Computed values

| formula | symmetry | case | theory | remark | result |
|---|---|---|---|---|---|
| Ag₅Pd₅Sn₂ | Pmmm, #47 | - | rSCAN | - | density of states within about 0.4 eV of the Fermi level 0.327 states/eV per atom |
| C₁₃H₁₇ClN₂O | P1̄, #2 | - | r2SCAN+rVV10 | - | distance to the next valence band 0.06 eV |
| Ba₃SiO | P6₃/m, #176 | - | r²SCAN | without LO-TO splitting | highest zone-center phonon frequency 368 cm-1 |
| CoMn₂Ti₂S₈ | C2/m, #12 | at 600 K | r²SCAN | - | frequency below which heat is carried (50%) 62 cm-1; frequency below which heat is carried (90%) 148 cm-1 |
| C₁₂H₁₀Br₄Hg₂N₄ | P1̄, #2 | hole carriers | r2SCAN+SOC | The holes are so heavy that they may hop rather than move in bands, which the calculation assumes | highest power factor over relaxation time (300 K) 6.8 ×10¹⁰ W/(m K² s); highest power factor over relaxation time (600 K) 9.5 ×10¹⁰ W/(m K² s); highest power factor over relaxation time (900 K) 11 ×10¹⁰ W/(m K² s) |
| SrLaAuZn | P4mm, #99 | - | r²SCAN | - | nearest neighbours (La–Au) 3.18 Å; nearest neighbours (La–Zn) 3.22 Å; nearest neighbours (Sr–Au) 3.41 Å |
| rhombohedral RbLuS₂(0001) deposited on cubic ZnS(111)A | - | - | r2SCAN+rVV10 | - | work of separation 0.257 J/m²; shortest distance across 3.43 Å; interface dipole -2.67 eV |
| (H₃O)₂SiF₆·2H₂O | P2₁/c, #14 | - | r2SCAN+rVV10 | - | energy above hull 0.0 meV/atom; cohesive energy 3.94 eV/atom; density 2.05 g/cm³ |